DFT results

Calculations on Cd₄Zn₂SeS₃Te₂ (C2, #5) with r2SCAN yield a lowest optical phonon at the zone centre (negative if imaginary) of 36.43 cm⁻¹.
Calculations on La4Rh4PbSi3 (I4mm) (on the lattice of Y4Rh4PbSi3) with PET-MAD-S 1.6 (machine-learned potential) yield a lowest optical phonon at the zone centre (negative if imaginary) of 68.80 cm⁻¹.
Calculations on Al₃BN₄ (P4̄3m, #215) (6 GPa) with r2SCAN yield a lowest optical phonon at the zone centre (negative if imaginary) of 351.6 cm⁻¹, a mean electronic relative permittivity of 4.454, a long-wavelength refractive index (mean over directions) of 2.111 and a birefringence (extraordinary less ordinary index) of 0.000.
With PBEsol, we obtain for V₆PtCd (Pm3̄, #200) a lowest optical phonon at the zone centre (negative if imaginary) of 107.8 cm⁻¹.